Computed values

monoclinic Nb3CS3 (P21/m)
functional: DFT (r2SCAN)
nearest-neighbour Nb–C distance: 2.20 Å
nearest-neighbour Nb–S distance: 2.43 Å

tetragonal GdIr4B4 (P42/n)
functional: DFT (r2SCAN)
nearest-neighbour B–B distance: 1.85 Å
nearest-neighbour Ir–B distance: 2.08 Å
nearest-neighbour Gd–B distance: 2.88 Å

tetragonal Th2Hg (I4/mcm)
functional: DFT (r2SCAN)
nearest-neighbour Hg–Hg distance: 2.94 Å
nearest-neighbour Th–Hg distance: 3.29 Å

cubic NiIr7 (Fm-3m)
functional: DFT (r2SCAN)
nearest-neighbour Ir–Ir distance: 2.70 Å
nearest-neighbour Ni–Ir distance: 2.70 Å

orthorhombic Fe3NiAs2 (Pmc21)
functional: DFT (r2SCAN)
nearest-neighbour Ni–As distance: 2.34 Å
nearest-neighbour Fe–As distance: 2.40 Å

triclinic C17H13NOS2 (P-1)
functional: r²SCAN+rVV10
nearest-neighbour C–H distance: 1.08 Å
nearest-neighbour C–O distance: 1.22 Å
nearest-neighbour C–C distance: 1.35 Å
nearest-neighbour C–N distance: 1.36 Å
nearest-neighbour C–S distance: 1.65 Å

monoclinic ordered BeSnAs0.5P1.5 (C2)
functional: DFT (r2SCAN)
nearest-neighbour Be–P distance: 2.19 Å
nearest-neighbour Be–As distance: 2.28 Å
nearest-neighbour Sn–P distance: 2.52 Å

tetragonal ytterbium rhodium silicide (I4/mmm)
functional: DFT (r2SCAN)
nearest-neighbour Rh–Si distance: 2.38 Å
nearest-neighbour Yb–Si distance: 3.11 Å

Bi2SF4 (P42/mnm)
functional: DFT (r2SCAN)
nearest-neighbour Bi–F distance: 2.40 Å
nearest-neighbour Bi–S distance: 2.93 Å

monoclinic Ni7Sn3 (C2/m)
functional: DFT (r2SCAN)
nearest-neighbour Ni–Sn distance: 2.54 Å
nearest-neighbour Ni–Ni distance: 2.58 Å

triclinic FeV(PO4)2 (P1)
functional: r²SCAN+U
nearest-neighbour P–O distance: 1.50 Å
nearest-neighbour V–O distance: 1.85 Å
nearest-neighbour Fe–O distance: 1.92 Å

orthorhombic Eu3CrO6 (Cmc21)
functional: DFT (r2SCAN)
nearest-neighbour Cr–O distance: 1.77 Å
nearest-neighbour Eu–O distance: 2.23 Å